First-principles data

LiSmCu2P2 (No. 164); HSE06; undoped conductivity over relaxation time (a, 300 K): 54 ×10¹⁸ per Ω m s; undoped conductivity over relaxation time (a, 600 K): 56 ×10¹⁸ per Ω m s; undoped conductivity over relaxation time (a, 900 K): 60 ×10¹⁸ per Ω m s; undoped conductivity over relaxation time (c, 300 K): 69 ×10¹⁸ per Ω m s; undoped conductivity over relaxation time (c, 600 K): 71 ×10¹⁸ per Ω m s; undoped conductivity over relaxation time (c, 900 K): 74 ×10¹⁸ per Ω m s
CaIr2Si2 (No. 139); r²SCAN; permittivity at 633 nm (ε1): 3.4; permittivity at 633 nm (ε2): 15
BaAlGeH (P3m1), at 600 K; r²SCAN; lattice thermal conductivity: 3.9 W/(m K); isotopically pure lattice thermal conductivity: 4.0 W/(m K); lattice thermal conductivity in 100 nm grains: 3.0 W/(m K); lattice thermal diffusivity: 2.3 mm²/s; isochoric heat capacity: 1.72 MJ/(m³ K)
Mg2CdS3 (Cmc21), (010) surface; r²SCAN; surface energy: 0.56 J/m²
La3Cu3Bi4 (I-43d), at 600 K; r2SCAN+rVV10; median speed (heat carriers): 2.0 km/s
Li2Cd2PAs (No. 160); LDA; formation energy: -0.47 eV per atom
hafnium digermanide (No. 70); r²SCAN; electron-phonon coupling constant λ: 0.443; electrons' mean free path at 300 K: 9.530 nm
Ca3Au4Al4 (No. 217); r²SCAN; bulk modulus: 76 GPa
RuRh2Pd (R-3m), (11-20) surface, 6.7 Å film; HSE12 (remark: doubtful); density of states within about 0.2 eV of the Fermi level: 0.508 states/eV per atom
Rb2MnF5 (No. 123); PBEsol (remark: not the ground state); formation energy: -2.69 eV per atom
NiU3O10 (P-1); r2SCAN+U; elastic constant (C24): 24.5 GPa; elastic constant (C25): -4.4 GPa; elastic constant (C26): -29.8 GPa; elastic constant (C34): 30.9 GPa; elastic constant (C35): 31.2 GPa; elastic constant (C36): -31.1 GPa
Sr2Pt3In5 (No. 36); r²SCAN; volume: 23.1 Å³ per atom
Fe2CoInN (No. 123); r2SCAN with spin–orbit coupling; orbital moments (spins along c, Co): 0.068 μB; orbital moments (spins along c, In): -0.002 μB; orbital moments (spins along c, N): 0.003 μB
calcium metaphosphate (No. 14); r²SCAN; distance to the next valence band: 0.00 eV
Rb4RhSbBr12 (No. 123); r2SCAN+rVV10; resistivity times mean free path along worst axis: 423 ×10⁻¹⁶ Ω m²
In4ZrSe6 (P-3m1); HSE06; calculated least direct gap: 1.37 eV; calculated band gap with spin-orbit coupling: 0.95 eV